First-principles data

| crystal | space group | functional | result |
|---|---|---|---|
| orthorhombic Y2Sc2InN5 | Imm2, #44 | AM05 | unit-cell volume 255.4 Å³; number of atoms in the cell 20 |
| monoclinic C16H15NO5 | P2_1, #4 | r²SCAN+rVV10 | unit-cell volume 678.6 Å³; number of atoms in the cell 74 |
| rhombohedral Zr2ONCl2 | R3m, #160 | r²SCAN+rVV10 | unit-cell volume (hexagonal axes, Z = 3) 311.9 Å³ |
| tetragonal Al5As4Sb | I-4, #82 | r²SCAN | unit-cell volume 481.6 Å³; number of formula units Z 2 |
| monoclinic K2Bi8Se13 | C2/m, #12 | r²SCAN | unit-cell volume 1414 Å³; number of formula units Z 2 |
| monoclinic K2Li2HfTe4 | C2/m, #12 | SCAN | unit-cell volume (18 atoms) 537.7 Å³ |
| Mg2SiO4 | I4/mmm | r²SCAN | unit-cell volume (Z = 2) 127.0 Å³ |
| monoclinic CoSnS | P2_1/c, #14 | r²SCAN | unit-cell volume 198.2 Å³; number of atoms in the cell 12 |
| RhB | P63/mmc | r²SCAN+rVV10 | unit-cell volume (4 atoms) 40.16 Å³ |
| tetragonal BaBeO2 | I-42d, #122 | HSE06 | unit-cell volume (Z = 4) 200.2 Å³ |
| orthorhombic MoAl | Cmme, #67 | PBEsol | unit-cell volume 123.4 Å³; number of formula units Z 4 |
| BaSrZrPbO6 | Pmm2 | r²SCAN | unit-cell volume 149.6 Å³; number of formula units Z 1; volume per atom 14.96 Å³ |
| rhombohedral LiLuC2O6 | R-3, #148 | MACE-MPA-0 (machine-learned potential) | unit-cell volume (hexagonal axes) 319.6 Å³; number of atoms in the cell 30; volume per atom 10.65 Å³ |
| tetragonal CS2 | P4_2/mnm, #136 | r²SCAN+rVV10+SOC | unit-cell volume 158.3 Å³; number of atoms in the cell 6; volume per atom 26.38 Å³ |
| tetragonal NbAs | I4_1md, #109 | HSE06 | unit-cell volume 138.0 Å³; number of formula units Z 4 |
| triclinic Pt4Zn7Ga | P-1, #2 | r²SCAN | unit-cell volume 178.2 Å³; number of formula units Z 1; volume per atom 14.85 Å³ |
| alpha-TiO | C2/m | r²SCAN | unit-cell volume (Z = 10) 214.0 Å³ |
| rhombohedral ZnZrO3 | R3c, #161 | SevenNet-l3i5 (machine-learned potential) | unit-cell volume (hexagonal axes) 365.7 Å³; number of atoms in the cell 30 |
| Ca3Mg2As2Te2 | P-3m1 | r²SCAN+rVV10 | unit-cell volume (Z = 1) 243.5 Å³; volume per atom 27.06 Å³ |
| alpha-cristobalite SiO2 | P41212 | PBE | unit-cell volume (12 atoms) 184.4 Å³ |
| orthorhombic Pb4SnSe2Te3 | Imm2, #44 | PET-OMat-S (machine-learned potential) | unit-cell volume 656.9 Å³; number of atoms in the cell 20 |
| NbPtSSe3 | P3m1 | HSE06+D3(BJ) | unit-cell volume 118.7 Å³; number of formula units Z 1; volume per atom 19.78 Å³ |
| tetragonal TiVRh4Ga2 | P4/mmm, #123 | PBE | unit-cell volume 113.6 Å³; number of formula units Z 1 |
| Ti2CuAl | P4/mmm | r²SCAN | unit-cell volume 59.81 Å³; number of atoms in the cell 4 |
| rhombohedral Fe6GeAs | R-3m, #166 | PET-OMat-S (machine-learned potential) | unit-cell volume (hexagonal axes) 278.4 Å³; number of formula units Z 3 |
| Mg3Sb2 | P31m | PBEsol | unit-cell volume (25 atoms) 779.0 Å³ |
| garnet-type Ca3Ge3V2O12 | - | r²SCAN | unit-cell volume (160 atoms) 1875 Å³; volume per atom 11.72 Å³ |
| G-phase Nb6Ni16Ge7 | - | r²SCAN | unit-cell volume (116 atoms) 1465 Å³ |
| rhombohedral NaTaO3 | R-3, #148 | PBEsol | unit-cell volume (hexagonal axes) 387.2 Å³; number of atoms in the cell 30; volume per atom 12.91 Å³ |
| rutile MgF2 | P42/mnm | PBE | unit-cell volume (6 atoms) 68.25 Å³; volume per atom 11.38 Å³ |
| tetragonal Y2PdMn3In4 | P-4m2, #115 | HSE12 | unit-cell volume (Z = 1) 228.6 Å³ |
| monoclinic Cs2AgPuI6 | C2/m, #12 | r²SCAN+rVV10 | unit-cell volume 852.8 Å³; number of formula units Z 2 |